When amorphous Hf59Si29Y12 oxide is calculated with r2SCAN+rVV10 (remark: a learned potential made the glass), the mean Born charge (Hf) is 4.79 e, the mean Born charge (O) is -2.21 e, the mean Born charge (Si) is 3.48 e and the mean Born charge (Y) is 3.88 e.
We ran r2SCAN+rVV10 on amorphous Al60La34Ta6 oxide (remark: a learned potential made the glass) and found that its mean Born charge (Al) is 2.72 e, its mean Born charge (La) is 4.01 e, its mean Born charge (O) is -2.12 e and its mean Born charge (Ta) is 5.18 e.
We ran r2SCAN+rVV10 on Ta2O5–SiO2–Al2O3–La2O3 glass (41.5 mol% Ta2O5, 46.2 mol% SiO2, 6.2 mol% Al2O3, 6.2 mol% La2O3) (remark: a learned potential made the glass) and found that its mean Born charge (Al) is 3.09 e, its mean Born charge (La) is 4.25 e, its mean Born charge (O) is -2.14 e, its mean Born charge (Si) is 3.72 e and its mean Born charge (Ta) is 5.56 e.
When Ta2O5–Al2O3–La2O3 glass (63 mol% Ta2O5, 24 mol% Al2O3, 13 mol% La2O3) is calculated with r2SCAN+rVV10 (remark: a learned potential made the glass), the mean Born charge (Al) is 3.14 e, the mean Born charge (La) is 4.37 e, the mean Born charge (O) is -2.28 e and the mean Born charge (Ta) is 5.62 e.
We ran r2SCAN+rVV10 on ZrO2–HfO2–La2O3–TiO2 glass (31.6 mol% ZrO2, 30.5 mol% HfO2, 13 mol% La2O3, 24.9 mol% TiO2) (remark: a learned potential made the glass) and found that its mean Born charge (Hf) is 4.98 e, its mean Born charge (La) is 4.36 e, its mean Born charge (O) is -2.56 e, its mean Born charge (Ti) is 4.67 e and its mean Born charge (Zr) is 5.13 e.
We ran r2SCAN+rVV10 on HfO2–SiO2–Ta2O5 glass (51.3 mol% HfO2, 46.2 mol% SiO2, 2.6 mol% Ta2O5) (remark: a learned potential made the glass) and found that its mean Born charge (Hf) is 4.65 e, its mean Born charge (O) is -2.07 e, its mean Born charge (Si) is 3.53 e and its mean Born charge (Ta) is 5.21 e.